CuIO$_2$Sr$_2$ [R$\bar{3}$m, #166] by PET-OMAD-S (machine-learned potential) -> lowest optical phonon at the zone centre (negative if imaginary) 51.34 cm⁻¹, mean linear thermal expansion coefficient at 300 K 12.83 10⁻⁶/K, mean Grüneisen parameter at 300 K 1.108, heat capacity at constant pressure at 300 K 134.88 J/(mol K), entropy at 298.15 K 203.64 J/(mol K)